First-principles data

ScCoSr2AsO3 (No. 129) was studied in DFT-r2SCAN, where its percent change of axes for 1 percent of volume (a) equals 0.26 and its percent change of axes for 1 percent of volume (c) equals 0.48.
Sc3GeN (P4/mbm) was studied in DFT-r2SCAN, where its percent change of axes for 1 percent of volume (a) equals 0.32 and its percent change of axes for 1 percent of volume (c) equals 0.37.
YGe3 (No. 63) was studied in DFT-r2SCAN, where its percent change of axes for 1 percent of volume (a) equals 0.37, its percent change of axes for 1 percent of volume (b) equals 0.34 and its percent change of axes for 1 percent of volume (c) equals 0.29.
Within r²SCAN+rVV10, AsPO4 (No. 62) is found to have a percent change of axes for 1 percent of volume (a) of 0.47, a percent change of axes for 1 percent of volume (b) of -0.04 and a percent change of axes for 1 percent of volume (c) of 0.56.
bilayer strontium ruthenate (Sr3Ru2O7) (No. 139) was studied in DFT-r2SCAN, where its percent change of axes for 1 percent of volume (a) equals 0.32 and its percent change of axes for 1 percent of volume (c) equals 0.37.
Sr3TiO5 (I4/mcm) was studied in DFT-r2SCAN, where its percent change of axes for 1 percent of volume (a) equals 0.40 and its percent change of axes for 1 percent of volume (c) equals 0.20.
Sn2MgLa (No. 121) was studied in DFT-r2SCAN, where its percent change of axes for 1 percent of volume (a) equals 0.33 and its percent change of axes for 1 percent of volume (c) equals 0.34.
Within DFT-r2SCAN, Al3Hf3C5 (No. 194) is found to have a percent change of axes for 1 percent of volume (a) of 0.30 and a percent change of axes for 1 percent of volume (c) of 0.39.
Within r²SCAN+rVV10, HfP2S6 (No. 43) is found to have a percent change of axes for 1 percent of volume (a) of 0.62, a percent change of axes for 1 percent of volume (b) of 0.24 and a percent change of axes for 1 percent of volume (c) of 0.14.
Zr2Zn (I4/mmm) was studied in DFT-r2SCAN, where its percent change of axes for 1 percent of volume (a) equals 0.31 and its percent change of axes for 1 percent of volume (c) equals 0.38.
Within DFT-r2SCAN, Ti2B3 (No. 63) is found to have a percent change of axes for 1 percent of volume (a) of 0.39, a percent change of axes for 1 percent of volume (b) of 0.32 and a percent change of axes for 1 percent of volume (c) of 0.29.